Simulation summary

Compound, Space group, Case, Functional, Remark, Result
Hf5Ti2B2, C2/m, -, DFT (r2SCAN), -, volumetric mass density 10.81 g cm⁻³; decomposition energy (negative if stable) 109 meV atom⁻¹; E_coh 6.24 eV/atom; DOS at the Fermi level 0.90 per eV per atom
ZrCuSiAs-type LaZnAsO, P4/nmm, Zn vacancy, r²SCAN with HSE06 band edges, -, (-/0) charge transition level above the VBM 0.01 eV; (-/0) charge transition level below the CBM 1.29 eV; (2-/-) charge transition level above the VBM 0.06 eV; (2-/-) charge transition level below the CBM 1.25 eV
SrCo5P3, Cmcm, -, DFT (r2SCAN), -, Co–P nearest-neighbor distance 2.15 angstrom; Sr–P nearest-neighbor distance 3.06 angstrom
AgSnO(AsO4), C2/c, small electron polaron, DFT (r2SCAN), no self-trapped carrier was found, energy gain of the trapped state over the delocalized state 0.00 eV